Rh2BeSi (Fm-3m, #225) / r2SCAN, harmonic / upper bound over lower bound of the lowest forbidden phonon frequency range (DFT-r2SCAN, 1 if there is none) 1.18 / zero-point energy (r2SCAN) 47.7 meV/atom / vib. entropy (298 K, r2SCAN) 95.2 J/(mol K)
LaIr2Ge2 (I4/mmm, #139), element: Ge / r2SCAN, harmonic / upper bound over lower bound of the lowest forbidden phonon frequency range (DFT-r2SCAN, 1 if there is none) 1.44 / zero-point energy (r2SCAN) 28.3 meV/atom / vib. entropy (298 K, r2SCAN) 179.0 J/(mol K) / r2SCAN Ge-projected mean phonon frequency ⟨ω⟩ 202 cm⁻¹ / average force constant of the Ge atoms from the r2SCAN meta-GGA 188 N/m / one-dimensional root-mean-square displacement of germanium at 0 K from r2SCAN 0.0367 Å